Calculated properties

Calculations on tetragonal Li5PSe (P4/mmm) with HSE06 yield a conventional cell volume (7 atoms) of 104.7 Å³.
Calculations on monoclinic CuTeSBr (P2_1/c) with r²SCAN+rVV10 yield a cell volume V (Z = 4) of 411.0 Å³.
With bond-order (force field), we obtain for hexagonal ZnTe (P6_3mc) a unit cell volume of 328.8 Å³ and a number of formula units Z of 6.
Calculations on ZrAu2Cd (Fm-3m) with r2SCAN yield a volume of the conventional unit cell of 304.5 Å³ and a number of atoms in the cell of 16.
Calculations on trigonal ZnHgSSe (P3m1) with HSE06 yield a cell volume V (4 atoms) of 98.17 Å³.
Calculations on rhombohedral Ga4NPAs2 (R3m) with GFN1-xTB (tight binding) yield a unit cell volume (hexagonal axes, Z = 3) of 500.6 Å³ and a volume per atom of 20.86 Å³.
Calculations on tetragonal Mn3FeAl4 (P4/mmm) with r2SCAN yield a volume of the unit cell of 109.1 Å³, a number of atoms in the cell of 8 and a volume per atom of 13.64 Å³.
Calculations on orthorhombic U2Ni3Si6 (Cmmm) with r2SCAN yield a cell volume V of 337.7 Å³ and a number of formula units Z of 2.
Calculations on N (P42/mnm) with PET-OMat-S+D3(BJ) (machine-learned potential) yield a unit cell volume of 82.79 Å³, a number of atoms in the cell of 4 and a volume per atom of 20.70 Å³.
With LDA, we obtain for hexagonal InScAu2Si2 (P-6m2) a cell volume (6 atoms) of 105.2 Å³ and a volume per atom of 17.53 Å³.
With r2SCAN, we obtain for tetragonal CaPbP2 (I-42d) a unit-cell volume (16 atoms) of 468.3 Å³ and a volume per atom of 29.27 Å³.
Calculations on BiBe26Se27 (F-43m) with r2SCAN yield a unit cell volume (216 atoms) of 3860 Å³.
With PBEsol, we obtain for AuCu3-type YSn3 (Pm-3m) a cell volume (4 atoms) of 99.72 Å³.
With optB88-vdW, we obtain for Li2HgGeS2Te2 (C2) a unit cell volume (16 atoms) of 420.8 Å³.
Calculations on orthorhombic TaNb5InSb (Cmmm) with r2SCAN yield a cell volume of 593.9 Å³, a number of atoms in the cell of 32 and a volume per atom of 18.56 Å³.
With rVV10, we obtain for triclinic C18H12N2O2 (P-1) a volume of the conventional unit cell (34 atoms) of 320.3 Å³.